Calculated properties

[r²SCAN+U] V₄Mn₂Ba₃O₁₄F₂ (space group C2/m, monoclinic): heat capacity Cv at 50 K = 108 J/(mol K), heat capacity Cv at 100 K = 248 J/(mol K), heat capacity Cv at 200 K = 403 J/(mol K), heat capacity Cv at 298 K = 480 J/(mol K), heat capacity Cv at 600 K = 572 J/(mol K), heat capacity Cv at 1000 K = 605 J/(mol K)
[r²SCAN] CoLiK₂H₆ (space group P3̄m1, trigonal): heat capacity Cv at 50 K = 33 J/(mol K), heat capacity Cv at 100 K = 63 J/(mol K), heat capacity Cv at 200 K = 97 J/(mol K), heat capacity Cv at 298 K = 125 J/(mol K), heat capacity Cv at 600 K = 185 J/(mol K), heat capacity Cv at 1000 K = 219 J/(mol K)
[r²SCAN] NaCl-type CeN: heat capacity Cv at 50 K = 9.4 J/(mol K), heat capacity Cv at 100 K = 25.4 J/(mol K), heat capacity Cv at 200 K = 40.6 J/(mol K), heat capacity Cv at 298 K = 45.2 J/(mol K), heat capacity Cv at 600 K = 48.6 J/(mol K), heat capacity Cv at 1000 K = 49.4 J/(mol K) [measured: heat capacity 11.589 cal/(mol K) (293 K)]
[r²SCAN] 3R beta-CuSCN: heat capacity Cv at 50 K = 22.0 J/(mol K), heat capacity Cv at 100 K = 44.4 J/(mol K), heat capacity Cv at 200 K = 67.2 J/(mol K), heat capacity Cv at 298 K = 77.2 J/(mol K), heat capacity Cv at 600 K = 88.4 J/(mol K), heat capacity Cv at 1000 K = 93.6 J/(mol K)
[r²SCAN+U] majindeite (Mo₃Mg₂O₈): heat capacity Cv at 50 K = 16 J/(mol K), heat capacity Cv at 100 K = 65 J/(mol K), heat capacity Cv at 200 K = 169 J/(mol K), heat capacity Cv at 298 K = 231 J/(mol K)
[r²SCAN+rVV10] ZrCs₂Se₃ (space group Cmcm, orthorhombic): heat capacity Cv at 50 K = 83.4 J/(mol K), heat capacity Cv at 100 K = 118.2 J/(mol K), heat capacity Cv at 200 K = 139.2 J/(mol K), heat capacity Cv at 298 K = 144.6 J/(mol K), heat capacity Cv at 600 K = 148.2 J/(mol K), heat capacity Cv at 1000 K = 149.4 J/(mol K)
[r²SCAN] HgCo(SCN)4 (space group I-4): heat capacity Cv at 50 K = 88 J/(mol K), heat capacity Cv at 100 K = 153 J/(mol K), heat capacity Cv at 200 K = 224 J/(mol K), heat capacity Cv at 298 K = 259 J/(mol K), heat capacity Cv at 600 K = 302 J/(mol K), heat capacity Cv at 1000 K = 325 J/(mol K)
[r²SCAN] Zn₄MgSe₅ (space group P3m1, trigonal): heat capacity Cv at 50 K = 81 J/(mol K), heat capacity Cv at 100 K = 162 J/(mol K), heat capacity Cv at 200 K = 219 J/(mol K), heat capacity Cv at 298 K = 235 J/(mol K), heat capacity Cv at 600 K = 246 J/(mol K), heat capacity Cv at 1000 K = 248 J/(mol K)